Computed values

- Hf2LaRbO6 [Pmc21, no. 26]: r²SCAN unit cell volume (Z = 2) 279.2 Å³
- PdKCsI4 [Pmmm, no. 47]: HSE unit cell volume (7 atoms) 339.1 Å³
- Lu2LaCs3S6 [Cm, no. 8]: GGA-PBEsol unit cell volume 680.2 Å³, number of atoms in the cell 24
- PtMnO3 [R-3, no. 148]: r²SCAN unit cell volume (hexagonal axes) 340.1 Å³, number of formula units Z 6
- NiMnP [Pnma, no. 62]: r²SCAN unit cell volume 142.9 Å³, number of atoms in the cell 12
- CdKCl3 [Pm-3m, no. 221]: r2SCAN+rVV10 unit cell volume (Z = 1) 137.6 Å³
- C10H6Se2 [P-1, no. 2]: HSE06+D3 unit cell volume 440.3 Å³, number of atoms in the cell 36
- VAl2O4 [Imma, no. 74]: HSE unit cell volume (28 atoms) 267.1 Å³
- Li2RuSi3 [R3m]: r²SCAN unit cell volume (hexagonal axes) 257.4 Å³, number of atoms in the cell 18, volume per atom 14.30 Å³
- Sb2Ga2P3As [Pm, no. 6]: MACE-MPA-0 (machine-learned potential) unit cell volume 224.2 Å³, number of formula units Z 1
- InOBr [Pmmn, no. 59]: rev-vdW-DF2 unit cell volume (Z = 2) 130.4 Å³
- Ga2NiPt [P4/mmm, no. 123]: r²SCAN unit cell volume (Z = 1) 53.67 Å³
- tetragonal perovskite TiBaO3: GGA-PBE unit cell volume (Z = 1) 67.28 Å³
- KGe2Br5 [I4/mcm]: r²SCAN unit cell volume (Z = 4) 990.2 Å³
- Al5P2As2Sb [R3m, no. 160]: r2SCAN-L unit cell volume (hexagonal axes, 30 atoms) 688.8 Å³, volume per atom 22.96 Å³
- RuSr2IO6 [P-1, no. 2]: r²SCAN unit cell volume 1070 Å³, number of atoms in the cell 70
- MoRuN2 [P63/mmc]: GGA-PBEsol unit cell volume (8 atoms) 77.79 Å³
- Na5In3O4 [Pmm2, no. 25]: GGA-PBE unit cell volume (Z = 1) 225.4 Å³, volume per atom 18.78 Å³
- HgAg3Mg2 [P-3m1, no. 164]: r²SCAN unit cell volume 109.7 Å³, number of atoms in the cell 6
- TaZrC2 [R-3m, no. 166]: GGA-PBEsol unit cell volume (hexagonal axes) 140.9 Å³, number of atoms in the cell 12
- V4Sr4O11 [C2, no. 5]: r2SCAN+U+rVV10 unit cell volume 484.1 Å³, number of formula units Z 2
- Al3B3Sb4As2 [P3m1, no. 156]: r²SCAN unit cell volume (12 atoms) 262.0 Å³
- RbAuF6 [R-3]: SevenNet-0 (machine-learned potential) unit cell volume (hexagonal axes, 24 atoms) 426.5 Å³
- Sn6Ge7Si3 [Pm, no. 6]: GGA-PBEsol unit cell volume 422.9 Å³, number of formula units Z 1, volume per atom 26.43 Å³
- SnCoF6 [R-3, no. 148]: MACE-MPA-0 (machine-learned potential) unit cell volume (hexagonal axes, Z = 3) 358.7 Å³
- Ti3Si3N8 [R3]: GGA-PBEsol unit cell volume (hexagonal axes, Z = 3) 463.5 Å³
- SbO2F [C2/c, no. 15]: HSE unit cell volume 205.4 Å³, number of atoms in the cell 16
- Ag7Ir [Fm-3m, no. 225]: r²SCAN unit cell volume (Z = 4) 535.4 Å³
- B1 RbCl: PET-OMAD-S (machine-learned potential) unit cell volume (8 atoms) 280.1 Å³
- InNaGeF6 [P312, no. 149]: LDA (remark: doubtful: it relaxed to a cell whose proportions differ from the given one's by over 8%) unit cell volume 136.0 Å³, number of atoms in the cell 9
- Cs8AsPI2 [C2/m, no. 12]: PET-OMat-S (machine-learned potential) unit cell volume (24 atoms) 1447 Å³
- Cd5S3Te2 [R3m, no. 160]: PET-OMat-S (machine-learned potential) unit cell volume (hexagonal axes) 900.3 Å³, number of atoms in the cell 30